Simulation summary

When the complex formed by Si on the Hf site and Ta on the Hf site in monoclinic HfO2 is calculated with HSE06 (remark: some electrons of Si_Hf–Ta_Hf(-2) may be the host's own), the (-/2-) charge transition level above the VBM is 5.09 eV and the (-/2-) charge transition level below the CBM is 0.60 eV.
We ran HSE06+SOC on holes in tetragonal MgSb2O6 [P4_2/mnm] and found that its Seebeck coefficient at 900 K and a carrier concentration of 1e+18 cm⁻³ is 697 μV/K, its Seebeck coefficient at 900 K and a carrier concentration of 1e+19 cm⁻³ is 499 μV/K, its Seebeck coefficient at 900 K and a carrier concentration of 1e+20 cm⁻³ is 304 μV/K and its Seebeck coefficient at 900 K and a carrier concentration of 1e+21 cm⁻³ is 133 μV/K.
When cubic Ba2CdH6 [Fm-3m] is calculated with r²SCAN+D3(BJ), the cell volume per atom is 15 Å³ per atom.
When the Pd(111)–LiYF4(101) interface is calculated with r²SCAN+rVV10 with HSE06 band edges, the n-type SBH is 4.89 eV.